Simulation summary

At the EAM (force field) level, W3Mo5 (Fmmm) shows a unit cell volume (32 atoms) of 505.9 Å³ and a volume per atom of 15.81 Å³.